formula & symmetry & theory & result \\
\hline
YGeS & P4/nmm & r2SCAN meta-GGA & interband contribution to ε_2 at 0.5 eV 4.6; interband contribution to ε_2 at 0.75 eV 2.7; interband contribution to ε_2 at 1 eV 2.9; interband contribution to ε_2 at 1.25 eV 7.9; interband contribution to ε_2 at 1.5 eV 14; interband contribution to ε_2 at 2 eV 4.3 \\
Ba2Ag2In3 & C2/m & r2SCAN meta-GGA & interband contribution to ε_2 at 3 eV 11; interband contribution to ε_2 at 5 eV 3.5 \\
Zr6CN2 & P-31m & r2SCAN meta-GGA & interband contribution to ε_2 at 0.5 eV 22; interband contribution to ε_2 at 0.75 eV 26; interband contribution to ε_2 at 1 eV 26; interband contribution to ε_2 at 1.25 eV 20; interband contribution to ε_2 at 1.5 eV 17; interband contribution to ε_2 at 2 eV 16 \\
SrAg2Au3 & P6/mmm & r2SCAN meta-GGA & interband contribution to ε_2 at 3 eV 6.6; interband contribution to ε_2 at 5 eV 4.0 \\
Ta2Mo3 & P4/mmm & r2SCAN meta-GGA & interband contribution to ε_2 at 0.5 eV 44; interband contribution to ε_2 at 0.75 eV 32; interband contribution to ε_2 at 1 eV 29; interband contribution to ε_2 at 1.25 eV 33; interband contribution to ε_2 at 1.5 eV 27; interband contribution to ε_2 at 2 eV 20 \\
Hf4RuCu & P4/mmm & r2SCAN meta-GGA & interband contribution to ε_2 at 3 eV 18; interband contribution to ε_2 at 5 eV 10 \\
Tl3BiTe & P21/m & r²SCAN+rVV10 & interband contribution to ε_2 at 0.5 eV 6.6; interband contribution to ε_2 at 0.75 eV 11; interband contribution to ε_2 at 1 eV 13; interband contribution to ε_2 at 1.25 eV 24; interband contribution to ε_2 at 1.5 eV 31; interband contribution to ε_2 at 2 eV 26 \\
Sc3TiC2Se2 & P3m1 & r2SCAN meta-GGA & interband contribution to ε_2 at 0.5 eV 10; interband contribution to ε_2 at 0.75 eV 3.3; interband contribution to ε_2 at 1 eV 3.3; interband contribution to ε_2 at 1.25 eV 5.8; interband contribution to ε_2 at 1.5 eV 6.1; interband contribution to ε_2 at 2 eV 12 \\